{"formula": "BaCuIn2Ge", "sg": "I4mm", "xc": "r2SCAN", "ΔE_hull [meV per atom]": 7, "atomization energy per atom [eV/atom]": 3.36, "N(E_F) [per eV per atom]": 0.28, "unenhanced Sommerfeld coefficient γ [mJ/(mol K²)]": 3.35, "D_calc [g/cm³]": 6.85}
{"formula": "fairfieldite (Ca₂Mn(PO₄)₂·2H₂O)", "xc": "r²SCAN+U", "vibrational contribution to the entropy at 50 K [J/(mol K)]": 13, "vibrational contribution to the entropy at 100 K [J/(mol K)]": 61, "vibrational contribution to the entropy at 200 K [J/(mol K)]": 177, "vibrational contribution to the entropy at 298 K [J/(mol K)]": 276, "vibrational contribution to the entropy at 600 K [J/(mol K)]": 507, "vibrational contribution to the entropy at 1000 K [J/(mol K)]": 711}
{"formula": "YRhSi", "sg": "Pnma", "xc": "r2SCAN", "ΔE_hull [meV per atom]": 0.0, "atomization energy per atom [eV/atom]": 5.85, "N(E_F) [per eV per atom]": 0.42, "unenhanced Sommerfeld coefficient γ [mJ/(mol K²)]": 2.97, "D_calc [g/cm³]": 6.77}
{"formula": "MnFeF₅", "sg": "C2/c", "xc": "r²SCAN+U", "vibrational contribution to the entropy at 50 K [J/(mol K)]": 17.5, "vibrational contribution to the entropy at 100 K [J/(mol K)]": 56.0, "vibrational contribution to the entropy at 200 K [J/(mol K)]": 128.1, "vibrational contribution to the entropy at 298 K [J/(mol K)]": 184.1, "vibrational contribution to the entropy at 600 K [J/(mol K)]": 295.4, "vibrational contribution to the entropy at 1000 K [J/(mol K)]": 382.2}
{"formula": "La₅Co₃", "sg": "P1̄", "xc": "r2SCAN", "ΔE_hull [meV per atom]": 95, "atomization energy per atom [eV/atom]": 4.20, "N(E_F) [per eV per atom]": 0.80, "unenhanced Sommerfeld coefficient γ [mJ/(mol K²)]": 15.12, "D_calc [g/cm³]": 6.80}
{"formula": "Rb2AgBr3", "sg": "Pnma", "xc": "r²SCAN+rVV10", "isochoric molar heat capacity at 50 K [J/(mol K)]": 97.8, "isochoric molar heat capacity at 100 K [J/(mol K)]": 132.0, "isochoric molar heat capacity at 200 K [J/(mol K)]": 144.6, "isochoric molar heat capacity at 298 K [J/(mol K)]": 147.6, "isochoric molar heat capacity at 600 K [J/(mol K)]": 149.4, "isochoric molar heat capacity at 1000 K [J/(mol K)]": 149.4}
{"formula": "Sr₆Bi₃O₂", "sg": "I4/mmm", "xc": "r²SCAN+rVV10", "vibrational contribution to the entropy at 50 K [J/(mol K)]": 77, "vibrational contribution to the entropy at 100 K [J/(mol K)]": 192, "vibrational contribution to the entropy at 200 K [J/(mol K)]": 352, "vibrational contribution to the entropy at 298 K [J/(mol K)]": 454, "vibrational contribution to the entropy at 600 K [J/(mol K)]": 641, "vibrational contribution to the entropy at 1000 K [J/(mol K)]": 780}
{"formula": "ordered In₀.₆Al₀.₄As", "sg": "I4̄m2", "xc": "r2SCAN", "softest optical mode frequency at q = 0 (negative if unstable) [cm⁻¹]": 47.22, "mean coefficient of linear thermal expansion at T = 300 K [10⁻⁶/K]": 4.297, "Grüneisen parameter at 300 K": 0.569, "isobaric heat capacity at 300 K [J/(mol K)]": 46.28, "entropy at 298.15 K [J/(mol K)]": 68.70}
{"formula": "Sr₂Pd₄AgSn₃", "sg": "P4̄m2", "xc": "r2SCAN", "ΔE_hull [meV per atom]": 8, "atomization energy per atom [eV/atom]": 3.93, "N(E_F) [per eV per atom]": 0.46, "unenhanced Sommerfeld coefficient γ [mJ/(mol K²)]": 10.7, "D_calc [g/cm³]": 7.74, "E_form (SOC) [eV/atom]": -0.659}
{"formula": "WCo₄Ir₄", "sg": "Cm", "xc": "PBEsol+DMFT", "Sommerfeld constant [mJ/(mol K²)]": 34.803}
{"formula": "FeZn₇", "sg": "Fm3̄m", "xc": "r2SCAN", "ΔE_hull [meV per atom]": 27, "atomization energy per atom [eV/atom]": 1.86, "N(E_F) [per eV per atom]": 0.28, "unenhanced Sommerfeld coefficient γ [mJ/(mol K²)]": 5.20, "D_calc [g/cm³]": 7.86, "expt.": "FeZn7 (δ1, P63/mmc): density = 7.25 g/cm³"}
{"formula": "GdVB4", "sg": "Pbam", "xc": "PBEsol, harmonic, at constant volume", "PBEsol harmonic phonon heat capacity C_V at 298 K [J/(mol K)]": 96.6}
{"formula": "Hf3TiBi2As2", "sg": "P-3m1", "case": "P-3m1 order with 50% unlike pairs", "xc": "PBEsol+DMFT", "Sommerfeld constant [mJ/(mol K²)]": 5.736}
{"formula": "W₂Rh₃Ir₃", "sg": "Amm2", "xc": "r2SCAN", "ΔE_hull [meV per atom]": 0.0, "atomization energy per atom [eV/atom]": 7.04, "N(E_F) [per eV per atom]": 0.63, "unenhanced Sommerfeld coefficient γ [mJ/(mol K²)]": 12.00, "D_calc [g/cm³]": 18.26, "E_form (SOC) [eV/atom]": -0.333}
{"formula": "Cs₂MnTiSe₄", "sg": "Fddd", "xc": "r²SCAN+rVV10", "vibrational contribution to the entropy at 50 K [J/(mol K)]": 80.8, "vibrational contribution to the entropy at 100 K [J/(mol K)]": 168.0, "vibrational contribution to the entropy at 200 K [J/(mol K)]": 282.4, "vibrational contribution to the entropy at 298 K [J/(mol K)]": 356.0, "vibrational contribution to the entropy at 600 K [J/(mol K)]": 492.0, "vibrational contribution to the entropy at 1000 K [J/(mol K)]": 592.8}
{"formula": "La₃Ga₅O₁₂ (lanthanum gallium garnet)", "sg": "Ia3̄d", "xc": "r2SCAN", "vibrational contribution to the entropy at 50 K [J/(mol K)]": 22, "vibrational contribution to the entropy at 100 K [J/(mol K)]": 92, "vibrational contribution to the entropy at 200 K [J/(mol K)]": 254, "vibrational contribution to the entropy at 298 K [J/(mol K)]": 396, "vibrational contribution to the entropy at 600 K [J/(mol K)]": 700, "vibrational contribution to the entropy at 1000 K [J/(mol K)]": 944}
{"formula": "TiTa₂Sb", "sg": "P4₂/mmc", "xc": "r2SCAN", "ΔE_hull [meV per atom]": 92, "atomization energy per atom [eV/atom]": 6.01, "N(E_F) [per eV per atom]": 1.03, "unenhanced Sommerfeld coefficient γ [mJ/(mol K²)]": 9.76, "D_calc [g/cm³]": 12.19, "E_form (SOC) [eV/atom]": -0.225}
{"formula": "Sr₂CaTcO₆", "sg": "I4/m", "xc": "PBEsol+DMFT", "Sommerfeld constant [mJ/(mol K²)]": 27.29}
{"formula": "PtCuSb₄", "sg": "P2₁/c", "xc": "r2SCAN", "ΔE_hull [meV per atom]": 74, "atomization energy per atom [eV/atom]": 3.48, "N(E_F) [per eV per atom]": 0.44, "unenhanced Sommerfeld coefficient γ [mJ/(mol K²)]": 6.18, "D_calc [g/cm³]": 9.07, "E_form (SOC) [eV/atom]": -0.184}
{"formula": "Hf-Si-O glass (cation ratio Hf:Si = 63:37)", "xc": "r²SCAN+rVV10", "remark": "a learned potential made the glass", "phonon entropy at 300 K [k_B per atom]": 2.18, "vibrational zero-point energy [meV per atom]": 81.0}
{"formula": "Cd₃SeS₂", "sg": "Fdd2", "xc": "r²SCAN+rVV10", "isochoric molar heat capacity at 50 K [J/(mol K)]": 57.0, "isochoric molar heat capacity at 100 K [J/(mol K)]": 97.2, "isochoric molar heat capacity at 200 K [J/(mol K)]": 130.8, "isochoric molar heat capacity at 298 K [J/(mol K)]": 140.4, "isochoric molar heat capacity at 600 K [J/(mol K)]": 147.0, "isochoric molar heat capacity at 1000 K [J/(mol K)]": 148.8}
{"formula": "SrCaGaSn", "sg": "Amm2", "xc": "r2SCAN", "ΔE_hull [meV per atom]": 57, "atomization energy per atom [eV/atom]": 3.17, "N(E_F) [per eV per atom]": 0.29, "unenhanced Sommerfeld coefficient γ [mJ/(mol K²)]": 2.68, "D_calc [g/cm³]": 4.27, "E_form (SOC) [eV/atom]": -0.672}
{"formula": "SrNi₂Zn₃", "sg": "Cmcm", "xc": "PBEsol+DMFT", "Sommerfeld constant [mJ/(mol K²)]": 7.422}
{"formula": "FeRh3Ir12", "sg": "P4/mmm", "xc": "r2SCAN", "ΔE_hull [meV per atom]": 20, "atomization energy per atom [eV/atom]": 6.68, "N(E_F) [per eV per atom]": 0.90, "unenhanced Sommerfeld coefficient γ [mJ/(mol K²)]": 33.9, "D_calc [g/cm³]": 19.8, "E_form (SOC) [eV/atom]": -0.042}
{"formula": "Ir₄SnBi₁₂", "sg": "Im3̄", "xc": "r²SCAN+rVV10", "ΔE_hull [meV per atom]": 57, "atomization energy per atom [eV/atom]": 3.80, "N(E_F) [per eV per atom]": 0.31, "unenhanced Sommerfeld coefficient γ [mJ/(mol K²)]": 12.4, "D_calc [g/cm³]": 12.24, "E_form (SOC) [eV/atom]": 0.051}
{"formula": "Cs₂RhBr₆", "sg": "Fm3̄m", "xc": "r²SCAN+rVV10", "ΔE_hull [meV per atom]": 20, "atomization energy per atom [eV/atom]": 3.01, "N(E_F) [per eV per atom]": 0.46, "unenhanced Sommerfeld coefficient γ [mJ/(mol K²)]": 9.72, "D_calc [g/cm³]": 4.82}
{"formula": "Cu₂NiTe₃", "sg": "P2₁/m", "xc": "r²SCAN+rVV10", "ΔE_hull [meV per atom]": 79, "atomization energy per atom [eV/atom]": 3.52, "N(E_F) [per eV per atom]": 0.65, "unenhanced Sommerfeld coefficient γ [mJ/(mol K²)]": 9.24, "D_calc [g/cm³]": 7.33, "E_form (SOC) [eV/atom]": -0.074}
{"formula": "CrNi12Pt3", "sg": "P4/mmm", "xc": "r2SCAN", "ΔE_hull [meV per atom]": 55, "atomization energy per atom [eV/atom]": 4.82, "N(E_F) [per eV per atom]": 1.00, "unenhanced Sommerfeld coefficient γ [mJ/(mol K²)]": 37.6, "D_calc [g/cm³]": 11.88, "E_form (SOC) [eV/atom]": -0.048}
{"formula": "CrRuFe₂", "sg": "P4/mmm", "case": "+1.6% uniaxial strain along [110]", "xc": "PBEsol+DMFT", "Sommerfeld constant [mJ/(mol K²)]": 20.756}
{"formula": "PdVF6", "sg": "P-1", "xc": "r²SCAN+U", "vibrational contribution to the entropy at 50 K [J/(mol K)]": 16.0, "vibrational contribution to the entropy at 100 K [J/(mol K)]": 54.4, "vibrational contribution to the entropy at 200 K [J/(mol K)]": 130.4, "vibrational contribution to the entropy at 298 K [J/(mol K)]": 191.2, "vibrational contribution to the entropy at 600 K [J/(mol K)]": 316.8, "vibrational contribution to the entropy at 1000 K [J/(mol K)]": 415.2}
{"formula": "Y₂CoGa₃", "sg": "Cm", "xc": "PBEsol+DMFT", "Sommerfeld constant [mJ/(mol K²)]": 13.734}
{"formula": "SrCaRu₂Si₄", "sg": "Pm", "xc": "r2SCAN", "ΔE_hull [meV per atom]": 11, "atomization energy per atom [eV/atom]": 5.05, "N(E_F) [per eV per atom]": 0.38, "unenhanced Sommerfeld coefficient γ [mJ/(mol K²)]": 7.12, "D_calc [g/cm³]": 4.92}